At the r2SCAN+rVV10 level, C<sub>14</sub>H<sub>7</sub>N<sub>3</sub>O<sub>6</sub> (P2/c, #13) shows a number of 2p electrons per nitrogen atom in filled states of 2.4 and a normalized first moment of the occupied N 2p projected density of states about the VBM of -6.60 eV.

According to r2SCAN+rVV10, Ca<sub>11</sub>Sb<sub>10</sub> (I4/mmm, #139) has a number of 5s electrons per antimony atom in filled states of 1.8, an occupied Sb 5s band centre relative to E<sub>F</sub> of -8.94 eV, a number of 5p electrons per antimony atom in filled states of 4.5 and an occupied Sb 5p band centre relative to E<sub>F</sub> of -2.11 eV.

At the DFT-r2SCAN level, Nb5FeRu10B4 (P4/m) shows a number of 4d electrons per niobium atom in filled states of 4.0, an occupied Nb 4d band centre relative to E<sub>F</sub> of -2.99 eV, a number of 3d electrons per iron atom in filled states of 6.4, an occupied Fe 3d band centre relative to E<sub>F</sub> of -3.67 eV, a number of 4d electrons per ruthenium atom in filled states of 7.2 and an occupied Ru 4d band centre relative to E<sub>F</sub> of -3.14 eV.

According to DFT-r2SCAN, La3Ir2Sn4 (C2/m) has a number of 5d electrons per lanthanum atom in filled states of 2.2, an occupied La 5d band centre relative to E<sub>F</sub> of -2.19 eV, a number of 4f electrons per lanthanum atom in filled states of 0.2, an occupied La 4f band centre relative to E<sub>F</sub> of -1.60 eV, a number of 5d electrons per iridium atom in filled states of 8.1 and an occupied Ir 5d band centre relative to E<sub>F</sub> of -2.54 eV.

At the r2SCAN+U level, Ni<sub>3</sub>Mn<sub>2</sub>Ti(PO<sub>4</sub>)<sub>6</sub> (P1, #1) shows a number of 3p electrons per phosphorus atom in filled states of 1.0, a normalized first moment of the occupied P 3p projected density of states about the VBM of -5.47 eV, a number of 2p electrons per oxygen atom in filled states of 5.0 and a normalized first moment of the occupied O 2p projected density of states about the VBM of -3.36 eV.

At the DFT-r2SCAN level, Rh2HfGe (I4/mmm) shows a number of 4d electrons per rhodium atom in filled states of 8.3, an occupied Rh 4d band centre relative to E<sub>F</sub> of -3.28 eV, a number of 5d electrons per hafnium atom in filled states of 3.0, an occupied Hf 5d band centre relative to E<sub>F</sub> of -3.64 eV, a number of 4s electrons per germanium atom in filled states of 1.3 and an occupied Ge 4s band centre relative to E<sub>F</sub> of -10.04 eV.

According to DFT-r2SCAN, Tb<sub>5</sub>Ge<sub>3</sub>B (P6<sub>3</sub>/mcm, #193) has a number of 2p electrons per boron atom in filled states of 2.3 and an occupied B 2p band centre relative to E<sub>F</sub> of -1.23 eV.

At the r2SCAN+rVV10 level, K<sub>2</sub>Hg<sub>2</sub>Br<sub>5</sub> (C2/m, #12) shows a number of 3p electrons per potassium atom in filled states of 6.0, an occupied K 3p band centre relative to E<sub>F</sub> of -14.12 eV, a number of 5d electrons per mercury atom in filled states of 10, an occupied Hg 5d band centre relative to E<sub>F</sub> of -7.03 eV, a number of 4p electrons per bromine atom in filled states of 5.6 and an occupied Br 4p band centre relative to E<sub>F</sub> of -3.29 eV.